compound	space group	system	method	result
triclinic C18H12N2O4Zn	P-1	-	r2SCAN+rVV10 shifted to the HSE06 gap	long-wavelength refractive index 1.73; electronic part of the relative permittivity (ε_el) 3.00; optical constant n at 589 nm 1.78; static electronic birefringence 0.224; birefringence value (Δn) at λ = 589 nm 0.249; Abbe coefficient 23
Na2Cu2Si4O11	P-1	at 300 K	DFT (r2SCAN)	cubic force at classical thermal amplitudes (% of harmonic) 14; percentage contribution of four-phonon processes to the scattering of heat-carrying phonons 21; percentage contribution of tunneling to thermal conductivity 19